Simulation summary

cubic Ta4Fe7Si6 (space group Im-3m, No. 229) by DFT (r2SCAN) -> total magnetic moment 0.00 μB/formula unit